Computed values

Calculations on Ba3Cu2As4 (C2/m) with r²SCAN+rVV10 yield a ΔE_hull of 14 meV per atom, a cohesive energy E_c of 3.96 eV/atom, a total density of states (TDOS) at E_F of 0.04 per eV per atom, a band value of the electronic specific heat coefficient of 0.90 mJ/(mol K²) and a D_calc of 5.90 g/cc.
Calculations on Sn3Pt12Rh (P4/mmm) with DFT (r2SCAN) yield a ΔE_hull of 35 meV per atom, a cohesive energy E_c of 5.48 eV/atom, a total density of states (TDOS) at E_F of 0.74 per eV per atom, a band value of the electronic specific heat coefficient of 27.7 mJ/(mol K²), a D_calc of 18.15 g/cc and a ΔE_f with SOC of -0.237 eV/atom.
With DFT (r2SCAN), we obtain for AuFeSrP (P4/nmm) a ΔE_hull of 57 meV per atom, a cohesive energy E_c of 4.05 eV/atom, a total density of states (TDOS) at E_F of 0.33 per eV per atom, a band value of the electronic specific heat coefficient of 3.08 mJ/(mol K²), a D_calc of 7.52 g/cc and a ΔE_f with SOC of -0.735 eV/atom.
Calculations on ZrTaGa (Ima2) with DFT (r2SCAN) yield a ΔE_hull of 88 meV per atom, a cohesive energy E_c of 5.89 eV/atom, a total density of states (TDOS) at E_F of 0.41 per eV per atom, a band value of the electronic specific heat coefficient of 2.91 mJ/(mol K²), a D_calc of 10.3 g/cc and a ΔE_f with SOC of -0.399 eV/atom.
Calculations on Sc6RhIn5 (Cmmm) with DFT (r2SCAN) yield a ΔE_hull of 71 meV per atom, a cohesive energy E_c of 4.04 eV/atom, a total density of states (TDOS) at E_F of 0.53 per eV per atom, a band value of the electronic specific heat coefficient of 14.9 mJ/(mol K²) and a D_calc of 6.15 g/cc.
Calculations on YAlB4 (Cmmm) with DFT (r2SCAN) yield a ΔE_hull of 15 meV per atom, a cohesive energy E_c of 5.95 eV/atom, a total density of states (TDOS) at E_F of 0.12 per eV per atom, a band value of the electronic specific heat coefficient of 1.62 mJ/(mol K²) and a D_calc of 4.32 g/cc.
With r²SCAN+rVV10, we obtain for AuNa2Sb2 (C2/m) a ΔE_hull of 18 meV per atom, a cohesive energy E_c of 2.73 eV/atom, a total density of states (TDOS) at E_F of 0.30 per eV per atom, a band value of the electronic specific heat coefficient of 3.50 mJ/(mol K²), a D_calc of 6.27 g/cc and a ΔE_f with SOC of -0.400 eV/atom.
With DFT (r2SCAN), we obtain for Sc5ZrAu4 (P4/mmm) a ΔE_hull of 60 meV per atom, a cohesive energy E_c of 4.63 eV/atom, a total density of states (TDOS) at E_F of 0.75 per eV per atom, a band value of the electronic specific heat coefficient of 17.6 mJ/(mol K²), a D_calc of 9.05 g/cc and a ΔE_f with SOC of -0.705 eV/atom.
With DFT (r2SCAN), we obtain for GaNiScN (P4/nmm) a ΔE_hull of 364 meV per atom, a cohesive energy E_c of 5.00 eV/atom, a total density of states (TDOS) at E_F of 0.35 per eV per atom, a band value of the electronic specific heat coefficient of 3.28 mJ/(mol K²) and a D_calc of 6.02 g/cc.
Calculations on Pt2Co3 (Fdd2) with DFT (r2SCAN) yield a ΔE_hull of 98 meV per atom, a cohesive energy E_c of 5.14 eV/atom, a total density of states (TDOS) at E_F of 0.78 per eV per atom, a band value of the electronic specific heat coefficient of 9.25 mJ/(mol K²), a D_calc of 14.51 g/cc and a ΔE_f with SOC of -0.021 eV/atom.
With r²SCAN+rVV10, we obtain for Ca8Sb5P (I-4) a ΔE_hull of 47 meV per atom, a cohesive energy E_c of 3.70 eV/atom, a total density of states (TDOS) at E_F of 0.64 per eV per atom, a band value of the electronic specific heat coefficient of 21.1 mJ/(mol K²), a D_calc of 3.95 g/cc and a ΔE_f with SOC of -1.193 eV/atom.
With DFT (r2SCAN), we obtain for AuRhZrSc (P4mm) a ΔE_hull of 82 meV per atom, a cohesive energy E_c of 5.43 eV/atom, a total density of states (TDOS) at E_F of 0.83 per eV per atom, a band value of the electronic specific heat coefficient of 7.88 mJ/(mol K²), a D_calc of 9.89 g/cc and a ΔE_f with SOC of -0.798 eV/atom.
Calculations on AuTeSe (P2/c) with r²SCAN+rVV10 yield a ΔE_hull of 41 meV per atom, a cohesive energy E_c of 3.06 eV/atom, a total density of states (TDOS) at E_F of 0.20 per eV per atom, a band value of the electronic specific heat coefficient of 1.44 mJ/(mol K²), a D_calc of 9.02 g/cc and a ΔE_f with SOC of -0.056 eV/atom.
With DFT (r2SCAN), we obtain for Rh5BaSb2 (Immm) a ΔE_hull of 127 meV per atom, a cohesive energy E_c of 4.68 eV/atom, a total density of states (TDOS) at E_F of 0.61 per eV per atom, a band value of the electronic specific heat coefficient of 11.52 mJ/(mol K²), a D_calc of 9.58 g/cc and a ΔE_f with SOC of -0.381 eV/atom.
Calculations on Mg8La5Si8 (C2/m) with DFT (r2SCAN) yield a ΔE_hull of 13 meV per atom, a cohesive energy E_c of 3.90 eV/atom, a total density of states (TDOS) at E_F of 0.25 per eV per atom, a band value of the electronic specific heat coefficient of 12.6 mJ/(mol K²) and a D_calc of 3.70 g/cc.
Calculations on SrPdPtIn5 (Imm2) with DFT (r2SCAN) yield a ΔE_hull of 26 meV per atom, a cohesive energy E_c of 3.54 eV/atom, a total density of states (TDOS) at E_F of 0.28 per eV per atom, a band value of the electronic specific heat coefficient of 5.28 mJ/(mol K²), a D_calc of 8.46 g/cc and a ΔE_f with SOC of -0.587 eV/atom.